DFT results

According to MACE-MPA-0 (machine-learned potential), Co₅PdNi₂ (space group No. 160) (under 10 GPa pressure) has a cell volume per atom of 11.1 Å³/atom.
At the r²SCAN level, KZn(CO₃)F (space group No. 188) shows a maximum polar LO phonon wavenumber of 1553 cm⁻¹.
At the r²SCAN + spin-orbit coupling level, Rb₃MnBr₇ (space group No. 127) shows a magnetocrystalline anisotropy K of -0.086 MJ/m³, an E_MAE of -0.20 meV per magnetic atom and a spin magnetisation of 0.10 T.
According to r²SCAN, V (space group Fddd) has a lightness (L*) of 81, a CIELAB a* of 1, a CIELAB yellow-blue coordinate b* of 0.00 and a CIELAB chroma C* of 1.
According to r²SCAN, a small hole polaron in Na₂HgO₂ (space group No. 139) has a trapping energy E_trap of 0.25 eV, a level position above the VBM of 0.67 eV and an energy cost of the lattice distortion of 0.42 eV.
According to r²SCAN, HfPtCu (space group No. 62) has a magnetic moment per atom of 0.00 μB per atom.
According to r²SCAN, Y₃Ni₇Ge₄ (space group No. 12) has a lightness (L*) of 78, a CIELAB a* of 0.00, a CIELAB yellow-blue coordinate b* of 4 and a CIELAB chroma C* of 4.
At the r²SCAN level, Y2ZrGa9 (space group P4/mmm) shows a Vzz(Y) of 1.39 ×10²¹ V/m², an Y quadrupolar asymmetry parameter ηQ of 0.00, a Vzz(Zr) of -3.27 ×10²¹ V/m², a Zr quadrupolar asymmetry parameter ηQ of 0.00, a magnitude of the Zr quadrupole coupling constant of 13.9 MHz and a frequency of the uppermost Zr NQR line of 4.17 MHz.
At the PBEsol, with HSE06's band energies level, zinc-blende BeTe shows an acoustic-phonon contribution to the hole resistivity, to the nearest 5% of 30 %, a τm (holes) of 120 fs, a full-matrix-element hole mobility along the axis where it is largest of 520 cm² V⁻¹ s⁻¹, an absolute value of the Seebeck coefficient S at p = 10¹⁸ cm⁻³ (p-type, same model) of 380 μV K⁻¹, a HSE06 valence-band density-of-states mass of 0.64 m_0 and a product of the hole mobility and the 3/2 power of the relative DOS effective mass of 260 cm² V⁻¹ s⁻¹.
At the r²SCAN level, PbGeO3 (space group R-3) shows a minimum Ge–O interatomic distance of 1.74 angstrom and a minimum Pb–O interatomic distance of 2.27 angstrom.
At the HSE06 level, RbKUBr₆ (space group No. 163) shows a computed direct band gap of 3.18 eV.
According to r²SCAN+rVV10 with HSE06 band edges, Fd-3m Lu2Ti2O7(100) on Fm-3m SnTe(100) has an Ev(Lu₂Ti₂O₇) - Ev(SnTe) of -4.08 eV and an Ec(Lu₂Ti₂O₇) - Ec(SnTe) of -0.0641 eV.